## PbSnSeTe (P4/mmm), +2% axial strain along [110] at fixed cross-section
PBEsol results
mean distance to the nearest neighbour: 3.100 Å
shortest distance from Pb to its first shell of neighbours: 3.100 Å
longest distance from Pb to its first shell of neighbours: 3.178 Å

## URh₂As₂ (P4/nmm)
r²SCAN results
formation energy: -0.79 eV per atom

## Heusler TiPd₂Al
PBEsol results
remark: doubtful: differences from other cells or methods may come from unequal k-meshes, smearings or other settings
lowest optical phonon at the zone centre (negative if imaginary): 68.69 cm⁻¹

## LiBePO₄ (Pna2₁)
G₀W₀@r2SCAN results
least direct gap by G0W0 from r2SCAN: 10.02 eV
excess of the least direct gap over the band gap by G0W0 from r2SCAN: 0.08 eV

## HfSnS₄ (I4₁/a)
SevenNet-l3i5 (machine-learned potential) results
volume: 21.4 Å³ per atom

## Hf₃AsSe₃ (P6₃/m)
r²SCAN results
volume: 24.8 Å³ per atom

## UWO₆ (R-3)
HSE06+D3 results
calculated band gap: 3.21 eV

## Tl₂Cd₃PoTe₃ (P2₁/m)
r2SCAN+rVV10 results
formation energy: -0.37 eV per atom

## Cr₂Se₂IBr (Ama2)
r2SCAN+rVV10 results
density: 5.28 g/cm³
energy above competing phases: 34 meV/atom
cohesive energy: 3.46 eV/atom

## Cr3F7 (C2/m)
r2SCAN+U results
largest atomic moment: 2.92 μB
magnetisation: 0.00 T
lead of parallel spins over the best other order: -56.1 meV per magnetic atom

## B₂AsSb (P-4m2), +3.6% equibiaxial strain in (001)
PET-MAD-S 1.6 (machine-learned potential) results
lowest optical phonon at the zone centre (negative if imaginary): 158.4 cm⁻¹

## ThCr2Si2-type LaCo2Si2 (I4/mmm)
LAK results
density of states within about 0.2 eV of the Fermi level: 0.464 states/eV per atom

## Li3N (P6/mmm), -3% biaxial strain in the (10-10) plane
PBE results
mean electronic relative permittivity: 5.853

## Tl₂Bi₂TeSe₃ (Cm)
PBEsol results
volume: 30.0 Å³ per atom

## Na₄Al₃Ti₃O₁₂Cl (P1)
r²SCAN results
net magnetic moment: 0.00 μB per atom

## Li₂CO₃ (C2)
r²SCAN results
density: 1.87 g/cm³
energy above competing phases: 76 meV/atom
cohesive energy: 5.16 eV/atom
measured: Li2CO3 (C2/c): density 2.11 g/cm³ (273 K)

## Ta₂MoS₆ (P3m1)
r²SCAN results
plasmonic quality −ε1/ε2 at 633 nm: 0.00
reflectance at 633 nm: 32 %
transmittance of daylight through a film 10 nm thick: 53 %

## LiMnO₂ (Pmma)
r2SCAN+U results
density: 4.39 g/cm³
energy above competing phases: 63 meV/atom
measured: LiMnO2 (orthorhombic, Pmmn): density 4.2 g/cm³

## Ti2InC (P63/mmc), at 10 GPa
PBEsol results
change in volume: -6.031 %

## UAu2Be2 (Fmmm)
PBE results
volume: 16.9 Å³ per atom

## Li₂La₂Sb₃As (P4mm)
r2SCAN+rVV10 results
density: 6.04 g/cm³
energy above competing phases: 8 meV/atom
cohesive energy: 4.00 eV/atom
states at Fermi level: 0.16 per eV per atom

## ZnSe (P63/mmc)
r²SCAN results
remark: doubtful: it includes the strain energy of another functional's geometry
formation energy: -0.51 eV per atom
measured: ZnSe (F-43m): formation enthalpy -0.8447 eV/atom (298 K)

## NbAu₂ (P6/mmm), element: Au
PBEsol, harmonic results
root-mean-square displacement of Au along one axis at 298 K by PBEsol: 0.069 Å

## Sr₂UZrO₆ (P2₁/c)
r2SCAN+U results
density: 6.65 g/cm³
energy above competing phases: 25 meV/atom